Calculated properties

LAK gives TiAgZnGa [P4mm] a unit cell volume of 66.64 Å³, a number of formula units Z of 1 and a volume per atom of 16.66 Å³.
r2SCAN gives Pd3Te2Se6 [R-3] a unit cell volume (hexagonal axes, Z = 3) of 773.5 Å³.
r2SCAN predicts that SnSiO4 [Cmmm] has a unit cell volume of 118.6 Å³ and a number of atoms in the cell of 12.
PET-OMat-S (machine-learned potential) gives AuGeSb [P213] a unit cell volume (12 atoms) of 275.4 Å³.
r2SCAN gives SrScRu2Ge2 [P4mm] a unit cell volume of 127.2 Å³, a number of atoms in the cell of 6 and a volume per atom of 21.20 Å³.
PBE gives BaSi [I4_1/amd] a unit cell volume of 513.1 Å³ and a number of atoms in the cell of 16.
r2SCAN predicts that Ba2NF [R-3m] has a unit cell volume (hexagonal axes, 12 atoms) of 275.2 Å³.
PBEsol predicts that FeIr4 [R-3m] has a unit cell volume (hexagonal axes) of 203.3 Å³ and a number of atoms in the cell of 15.